Calculated properties

Calculations on cubic GdMgAg2 (space group Fm-3m, cubic) with r²SCAN+rVV10 (remark: the magnetic order is undecided) yield a magnetic moment of 0.00 μB per atom.
Calculations on orthorhombic ScIrGa (space group Pnma, orthorhombic) with PBE yield a magnetic moment of 0.00 μB per atom.
Calculations on tetragonal LiIn2PS2 (space group I-4m2, tetragonal) with r²SCAN+rVV10 yield a magnetic moment of 0.00 μB per atom.
With optB86b-vdW, we obtain for rhombohedral Hf2PI2 (space group R-3m, rhombohedral) a magnetic moment of 0.00 μB per atom.
Calculations on tetragonal Cu2CoBr4 (space group I-42m, tetragonal) with r²SCAN+U+rVV10 yield a magnetic moment of 0.00 μB per atom.
Calculations on rhombohedral CaMg4Sb2Te2 (space group R-3m, rhombohedral) with optB86b-vdW yield a magnetic moment of 0.00 μB per atom.
With r2SCAN, we obtain for monoclinic Ti3NbO8 (space group P2/m, monoclinic) (remark: the magnetic order is undecided) a magnetic moment of 0.04 μB per atom.
With r2SCAN, we obtain for trigonal CsSnVO4 (space group P3m1, trigonal) a magnetic moment of 0.00 μB per atom.